First-principles data

Mg2TiPt3 intermetallic (space group P4/mmm, No. 123); r²SCAN; mean net atomic charge of Mg from Bader analysis: 1.61 e; mean net atomic charge of Ti from Bader analysis: 1.51 e; mean net atomic charge of Pt from Bader analysis: -1.58 e
Ba4Nb3O12 (space group P63mc); r²SCAN; mean net atomic charge of Ba from Bader analysis: 1.62 e; mean net atomic charge of Nb from Bader analysis: 2.78 e; mean net atomic charge of O from Bader analysis: -1.24 e
Sr6InGa intermetallic (space group I4/mmm, No. 139); r²SCAN; mean net atomic charge of Sr from Bader analysis: 0.66 e; mean net atomic charge of In from Bader analysis: -2.04 e; mean net atomic charge of Ga from Bader analysis: -1.90 e
CaLaIn (space group P3m1); r²SCAN; mean net atomic charge of Ca from Bader analysis: 1.22 e; mean net atomic charge of La from Bader analysis: 1.02 e; mean net atomic charge of In from Bader analysis: -2.25 e
thallium cadmium chloride (Tl3Cd2Cl7) (space group Pbam, No. 55); r2SCAN+rVV10; mean net atomic charge of Tl from Bader analysis: 0.75 e; mean net atomic charge of Cd from Bader analysis: 1.19 e; mean net atomic charge of Cl from Bader analysis: -0.66 e
Zr3Au2Al intermetallic (space group P4/mmm, No. 123); r²SCAN; mean net atomic charge of Zr from Bader analysis: 1.15 e; mean net atomic charge of Au from Bader analysis: -1.32 e; mean net atomic charge of Al from Bader analysis: -0.82 e
Ba2Au3Ga4Al (space group P-4m2); r²SCAN; mean net atomic charge of Ba from Bader analysis: 1.28 e; mean net atomic charge of Au from Bader analysis: -1.10 e; mean net atomic charge of Ga from Bader analysis: -0.01 e; mean net atomic charge of Al from Bader analysis: 0.78 e
Chinese blue (BaCuSi4O10); r2SCAN+U; mean net atomic charge of Ba from Bader analysis: 1.69 e; mean net atomic charge of Cu from Bader analysis: 1.27 e; mean net atomic charge of Si from Bader analysis: 3.35 e; mean net atomic charge of O from Bader analysis: -1.64 e